Computed values

When CaRh₃Ta₂ (P4/mmm) is calculated with r²SCAN, the D(E_F) is 0.89 per eV per atom. We ran r²SCAN on AsCa₂PRh₂ (Pmc2₁) and found that its D(E_F) is 0.66 per eV per atom. We ran r²SCAN on CaGaIrO₆ (P-31c) and found that its D(E_F) is 0.38 per eV per atom. When Mn3SiC (Cmcm) is calculated with r²SCAN, the D(E_F) is 0.35 per eV per atom. We ran r²SCAN on In₃La₂Mg₂ (Cmcm) and found that its D(E_F) is 0.34 per eV per atom. We ran r2SCAN+rVV10 on Ba₂Ga₂SrZn₂ (R-3m) and found that its D(E_F) is 0.53 per eV per atom. We ran r²SCAN on Cu₅Zn₄ (I4/mmm) and found that its D(E_F) is 0.26 per eV per atom. We ran r2SCAN+rVV10 on Y3In3HfTe8 (R-3m) and found that its D(E_F) is 0.054 per eV per atom. We ran r²SCAN on As₂BaCu₆ (P4/mmm) and found that its D(E_F) is 0.33 per eV per atom. We ran r²SCAN on CRh₃Sc (Pm-3m) and found that its D(E_F) is 0.089 per eV per atom. We ran r²SCAN on FeIrRhSc (F-43m) and found that its D(E_F) is 0.36 per eV per atom. We ran r²SCAN on MgSr₂Zn₂ (P4/mbm) and found that its D(E_F) is 0.87 per eV per atom. When K6O3Cl (P21/m) is calculated with r2SCAN+rVV10, the D(E_F) is 0.63 per eV per atom. We ran r²SCAN on CoLaNi (P-6m2) and found that its D(E_F) is 0.15 per eV per atom. We ran r²SCAN on CsK₃Na₈ (P3m1) and found that its D(E_F) is 0.56 per eV per atom. We ran r²SCAN on Ba2AuGa3Sn4 (P-4m2) and found that its D(E_F) is 0.30 per eV per atom. We ran r²SCAN on Ga₅Ir₃La₂ (Ibam) and found that its D(E_F) is 0.45 per eV per atom. We ran r²SCAN on Sr3Pt2Ga3 (Cmcm) and found that its D(E_F) is 0.51 per eV per atom. When AlCaCuZn (R3m) is calculated with r²SCAN, the D(E_F) is 0.38 per eV per atom. When BaNiPu₂S₄ (Cmcm) is calculated with r²SCAN, the D(E_F) is 0.11 per eV per atom. We ran r²SCAN on ThIr2Si2 (P4/nmm) and found that its D(E_F) is 0.53 per eV per atom. We ran r2SCAN+rVV10 on CuLa₂Se₄ (P2₁/m) and found that its D(E_F) is 0.076 per eV per atom. We ran r²SCAN on Al₂Au₄Mg (P6₃/mmc) and found that its D(E_F) is 0.20 per eV per atom. When Ge₃Ni₄Te (Pmm2) is calculated with r²SCAN, the D(E_F) is 0.62 per eV per atom. When Cs₂I₆NaYb (Fm-3m) is calculated with r2SCAN+rVV10, the D(E_F) is 0.63 per eV per atom. We ran r2SCAN+rVV10 on As₂Ba₆NPt (P2₁/c) and found that its D(E_F) is 0.089 per eV per atom. When CoInIrTi (F-43m) is calculated with r²SCAN, the D(E_F) is 0.34 per eV per atom. When Al₃Ir₂La (C2/m) is calculated with r²SCAN, the D(E_F) is 0.47 per eV per atom. We ran r2SCAN+rVV10 on AgMnTe₂ (Ibam) and found that its D(E_F) is 0.30 per eV per atom. When AcAl₃Zn (I4mm) is calculated with r²SCAN, the D(E_F) is 0.25 per eV per atom. We ran r2SCAN+rVV10 on Fr₃P₂ (C2/c) and found that its D(E_F) is 0.46 per eV per atom. When CFe₂SiY (Cmcm) is calculated with r²SCAN, the D(E_F) is 0.35 per eV per atom.